Computed values

| compound | space group | theory | remark | result |
|---|---|---|---|---|
| CaTiPt2Sn | I-4m2 | GGA-PBEsol | - | cell volume 202.7 Å³; number of formula units Z 2; volume per atom 20.27 Å³ |
| trigonal lanthanum aluminum silicide (LaAlSi₂) | P-3m1 | r²SCAN | - | cell volume (8 atoms) 173.9 Å³; volume per atom 21.74 Å³ |
| hexagonal Sr-Zn-In compound SrZnIn | P6₃/mmc | r²SCAN | - | cell volume (6 atoms) 164.1 Å³ |
| tetragonal zirconium copper silicide (ZrCuSi₂) | P4/nmm | mBEEF | - | cell volume 122.1 Å³; number of formula units Z 2; volume per atom 15.26 Å³ |
| Pd5Sn | R32 | SevenNet-l3i5 (machine-learned potential) | - | cell volume (hexagonal axes) 292.3 Å³; number of formula units Z 3; volume per atom 16.24 Å³ |
| SiAl7 | P4/mmm | GGA-PBEsol | - | cell volume (Z = 1) 127.0 Å³; volume per atom 15.88 Å³ |
| triclinic bismuth nickel oxide (Bi₂NiO₅) | P-1 | r2SCAN+U+rVV10 | - | cell volume (Z = 2) 221.8 Å³ |
| monoclinic K₂OsO₂F₄ | C2/m | HSE | doubtful: two programs disagree under PBEsol | cell volume 280.1 Å³; number of formula units Z 2 |
| triclinic InGa₃PAs₃ | P1 | GGA-PBEsol | doubtful: it relaxed to a cell whose proportions differ from the given one's by over 8% | cell volume 186.4 Å³; number of formula units Z 1 |
| HfAl3C2N2 | C2/m | r²SCAN | - | cell volume (Z = 2) 163.8 Å³ |
| tetragonal strontium iron titanium oxide (SrFe₂TiO₆) | P4/mmm | GGA-PBEsol | doubtful | cell volume 101.1 Å³; number of formula units Z 1 |
| tetragonal La-Y-Mg-Cd compound LaYMg₄Cd₂ | P4/mmm | r²SCAN | - | cell volume (Z = 1) 192.2 Å³ |
| tetragonal calcium copper fluoride (CaCuF₄) | I4/mcm | r2SCAN+U | - | cell volume (24 atoms) 298.6 Å³ |
| monoclinic Rb₂NaLiCa₄I₁₂ | C2/m | r2SCAN+rVV10 | - | cell volume 3405 Å³; number of formula units Z 4 |
| CuAu-ordered Ga2AsSb | P-4m2 | GGA-PBE | - | cell volume (4 atoms) 107.2 Å³; volume per atom 26.80 Å³ |
| tetragonal Zr-Cd-Al compound Zr₂CdAl | P4/mmm | r²SCAN | - | cell volume (4 atoms) 80.88 Å³; volume per atom 20.22 Å³ |
| TaMoAuPt | Pmmm | PET-OMat-S (machine-learned potential) | - | cell volume (Z = 1) 65.45 Å³ |
| tetragonal Mg-Ta-Pt compound MgTaPt₂ | P4/mmm | HSE03+SOC | - | cell volume (4 atoms) 63.21 Å³ |
| Ce4FeBi2 | I4/mmm | r2SCAN+rVV10 | - | cell volume (Z = 2) 407.5 Å³; volume per atom 29.11 Å³ |
| cubic strontium boride (SrB₆) | Pm-3m | GGA-PBEsol | - | cell volume 72.67 Å³; number of formula units Z 1 |
| V | Im-3m | revPBE | - | cell volume (2 atoms) 27.55 Å³; volume per atom 13.78 Å³ |
| PdNiGe | P3m1 | PET-OMat-S (machine-learned potential) | - | cell volume 84.42 Å³; number of atoms in the cell 6 |
| LiNb2O4 | P-3m1 | r²SCAN | - | cell volume (Z = 1) 76.37 Å³ |
| cubic Tm-Sc-Ni-Sn compound Tm₃ScNi₈Sn₄ | Pm-3m | r²SCAN | - | cell volume 253.3 Å³; number of formula units Z 1 |